La4AsNSe2 [P2/m] was studied in r2SCAN+rVV10, where its formation energy relative to the convex hull equals 89 meV atom⁻¹, its atomisation energy per atom equals 5.71 eV atom⁻¹, its electronic DOS g(E_F) equals 0.37 per eV per atom, its bare Sommerfeld coefficient equals 7.04 mJ/(mol K²) and its theoretical density equals 6.42 g/cm^3.
Fe₄Zn [Fmmm] was studied in DFT (r2SCAN), where its formation energy relative to the convex hull equals 9 meV atom⁻¹, its atomisation energy per atom equals 4.03 eV atom⁻¹, its electronic DOS g(E_F) equals 0.52 per eV per atom, its bare Sommerfeld coefficient equals 6.15 mJ/(mol K²) and its theoretical density equals 7.94 g/cm^3.
Within DFT (r2SCAN), ThRhSn [P6̄2m] is found to have a formation energy relative to the convex hull of 0.0 meV atom⁻¹, an atomisation energy per atom of 5.86 eV atom⁻¹, an electronic DOS g(E_F) of 0.22 per eV per atom, a bare Sommerfeld coefficient of 1.56 mJ/(mol K²), a theoretical density of 11.13 g/cm^3 and a formation energy with SOC of -0.986 eV atom⁻¹.
Hf2Fe3Ir [R-3m] was studied in DFT (r2SCAN), where its formation energy relative to the convex hull equals 6 meV atom⁻¹, its atomisation energy per atom equals 6.11 eV atom⁻¹, its electronic DOS g(E_F) equals 0.54 per eV per atom, its bare Sommerfeld coefficient equals 7.62 mJ/(mol K²), its theoretical density equals 13.08 g/cm^3 and its formation energy with SOC equals -0.484 eV atom⁻¹.
Sc₃CuAu₂ [P4/mmm] was studied in DFT (r2SCAN), where its formation energy relative to the convex hull equals 10 meV atom⁻¹, its atomisation energy per atom equals 4.46 eV atom⁻¹, its electronic DOS g(E_F) equals 0.60 per eV per atom, its bare Sommerfeld coefficient equals 8.46 mJ/(mol K²), its theoretical density equals 8.82 g/cm^3 and its formation energy with SOC equals -0.684 eV atom⁻¹.
Within DFT (r2SCAN), Ba₂Au₇Zn₁₂ [P6̄] is found to have a formation energy relative to the convex hull of 44 meV atom⁻¹, an atomisation energy per atom of 2.54 eV atom⁻¹, an electronic DOS g(E_F) of 0.27 per eV per atom, a bare Sommerfeld coefficient of 13.2 mJ/(mol K²), a theoretical density of 10.37 g/cm^3 and a formation energy with SOC of -0.377 eV atom⁻¹.
LiRaAgAs2 [I-4m2] was studied in DFT (r2SCAN), where its formation energy relative to the convex hull equals 0.0 meV atom⁻¹, its atomisation energy per atom equals 3.09 eV atom⁻¹, its electronic DOS g(E_F) equals 0.09 per eV per atom, its bare Sommerfeld coefficient equals 1.05 mJ/(mol K²), its theoretical density equals 6.87 g/cm^3 and its formation energy with SOC equals -0.759 eV atom⁻¹.
ScTaCo₂ [P4/mmm] was studied in DFT (r2SCAN), where its formation energy relative to the convex hull equals 0.0 meV atom⁻¹, its atomisation energy per atom equals 5.64 eV atom⁻¹, its electronic DOS g(E_F) equals 0.50 per eV per atom, its bare Sommerfeld coefficient equals 4.76 mJ/(mol K²), its theoretical density equals 9.47 g/cm^3 and its formation energy with SOC equals -0.284 eV atom⁻¹.
La₂NiAuN [P4/mmm] was studied in DFT (r2SCAN), where its formation energy relative to the convex hull equals 108 meV atom⁻¹, its atomisation energy per atom equals 5.03 eV atom⁻¹, its electronic DOS g(E_F) equals 0.77 per eV per atom, its bare Sommerfeld coefficient equals 9.00 mJ/(mol K²), its theoretical density equals 8.90 g/cm^3 and its formation energy with SOC equals -0.900 eV atom⁻¹.
SrPdAg₄ [P6̄m2] was studied in DFT (r2SCAN), where its formation energy relative to the convex hull equals 0.0 meV atom⁻¹, its atomisation energy per atom equals 3.17 eV atom⁻¹, its electronic DOS g(E_F) equals 0.29 per eV per atom, its bare Sommerfeld coefficient equals 4.08 mJ/(mol K²) and its theoretical density equals 8.32 g/cm^3.
Sn₈Sb₃ [R3̄m] was studied in r2SCAN+rVV10, where its formation energy relative to the convex hull equals 49 meV atom⁻¹, its atomisation energy per atom equals 3.24 eV atom⁻¹, its electronic DOS g(E_F) equals 0.47 per eV per atom, its bare Sommerfeld coefficient equals 12.2 mJ/(mol K²), its theoretical density equals 6.99 g/cm^3 and its formation energy with SOC equals 0.043 eV atom⁻¹.
Within DFT (r2SCAN), FeCuZn₄ [C2/m] is found to have a formation energy relative to the convex hull of 63 meV atom⁻¹, an atomisation energy per atom of 2.42 eV atom⁻¹, an electronic DOS g(E_F) of 0.33 per eV per atom, a bare Sommerfeld coefficient of 4.68 mJ/(mol K²) and a theoretical density of 8.11 g/cm^3.
Mn5Fe5Si6 [Amm2] was studied in DFT (r2SCAN), where its formation energy relative to the convex hull equals 10 meV atom⁻¹, its atomisation energy per atom equals 4.56 eV atom⁻¹, its electronic DOS g(E_F) equals 0.55 per eV per atom, its bare Sommerfeld coefficient equals 20.6 mJ/(mol K²) and its theoretical density equals 6.24 g/cm^3.
CoPtS₄ [P2/m] was studied in r2SCAN+rVV10, where its formation energy relative to the convex hull equals 69 meV atom⁻¹, its atomisation energy per atom equals 4.31 eV atom⁻¹, its electronic DOS g(E_F) equals 0.24 per eV per atom, its bare Sommerfeld coefficient equals 3.42 mJ/(mol K²), its theoretical density equals 6.48 g/cm^3 and its formation energy with SOC equals -0.406 eV atom⁻¹.
SrLa2SnN [P4/mmm] was studied in r2SCAN+rVV10, where its formation energy relative to the convex hull equals 24 meV atom⁻¹, its atomisation energy per atom equals 4.85 eV atom⁻¹, its electronic DOS g(E_F) equals 0.44 per eV per atom, its bare Sommerfeld coefficient equals 5.25 mJ/(mol K²), its theoretical density equals 6.18 g/cm^3 and its formation energy with SOC equals -1.120 eV atom⁻¹.
Ba₃La₂PuTe₆ [C2/m] was studied in r2SCAN+rVV10, where its formation energy relative to the convex hull equals 29 meV atom⁻¹, its atomisation energy per atom equals 4.70 eV atom⁻¹, its electronic DOS g(E_F) equals 0.52 per eV per atom, its bare Sommerfeld coefficient equals 14.8 mJ/(mol K²), its theoretical density equals 6.28 g/cm^3 and its formation energy with SOC equals -1.864 eV atom⁻¹.
Within DFT (r2SCAN), Ir₃Cu [R3̄m] is found to have a formation energy relative to the convex hull of 42 meV atom⁻¹, an atomisation energy per atom of 6.27 eV atom⁻¹, an electronic DOS g(E_F) of 0.71 per eV per atom, a bare Sommerfeld coefficient of 6.68 mJ/(mol K²), a theoretical density of 19.44 g/cm^3 and a formation energy with SOC of 0.037 eV atom⁻¹.
Ag₃GaAl₃ [P6₃/m] was studied in DFT (r2SCAN), where its formation energy relative to the convex hull equals 95 meV atom⁻¹, its atomisation energy per atom equals 3.12 eV atom⁻¹, its electronic DOS g(E_F) equals 0.35 per eV per atom, its bare Sommerfeld coefficient equals 5.74 mJ/(mol K²) and its theoretical density equals 6.75 g/cm^3.
Within DFT (r2SCAN), RuIr₃ [I4/mmm] is found to have a formation energy relative to the convex hull of 4 meV atom⁻¹, an atomisation energy per atom of 6.95 eV atom⁻¹, an electronic DOS g(E_F) of 0.83 per eV per atom, a bare Sommerfeld coefficient of 7.80 mJ/(mol K²), a theoretical density of 20.07 g/cm^3 and a formation energy with SOC of -0.045 eV atom⁻¹.
BaY5Zn6 [Cmmm] was studied in DFT (r2SCAN), where its formation energy relative to the convex hull equals 85 meV atom⁻¹, its atomisation energy per atom equals 2.91 eV atom⁻¹, its electronic DOS g(E_F) equals 0.72 per eV per atom, its bare Sommerfeld coefficient equals 20.5 mJ/(mol K²) and its theoretical density equals 5.59 g/cm^3.
Within DFT (r2SCAN), Mg4AuIn [Pmmm] is found to have a formation energy relative to the convex hull of 89 meV atom⁻¹, an atomisation energy per atom of 2.36 eV atom⁻¹, an electronic DOS g(E_F) of 0.35 per eV per atom, a bare Sommerfeld coefficient of 5.04 mJ/(mol K²), a theoretical density of 5.10 g/cm^3 and a formation energy with SOC of -0.255 eV atom⁻¹.
Within DFT (r2SCAN), Y₄Ga₃Sn [Imm2] is found to have a formation energy relative to the convex hull of 21 meV atom⁻¹, an atomisation energy per atom of 4.31 eV atom⁻¹, an electronic DOS g(E_F) of 0.59 per eV per atom, a bare Sommerfeld coefficient of 11.12 mJ/(mol K²), a theoretical density of 5.73 g/cm^3 and a formation energy with SOC of -0.781 eV atom⁻¹.
Within DFT (r2SCAN), Hf₂ZrInB [P4/mmm] is found to have a formation energy relative to the convex hull of 34 meV atom⁻¹, an atomisation energy per atom of 5.87 eV atom⁻¹, an electronic DOS g(E_F) of 0.49 per eV per atom, a bare Sommerfeld coefficient of 5.80 mJ/(mol K²), a theoretical density of 9.73 g/cm^3 and a formation energy with SOC of -0.470 eV atom⁻¹.
Within DFT (r2SCAN), Ba₃Cu₃Zn₈ [Immm] is found to have a formation energy relative to the convex hull of 72 meV atom⁻¹, an atomisation energy per atom of 2.25 eV atom⁻¹, an electronic DOS g(E_F) of 0.51 per eV per atom, a bare Sommerfeld coefficient of 16.8 mJ/(mol K²) and a theoretical density of 6.10 g/cm^3.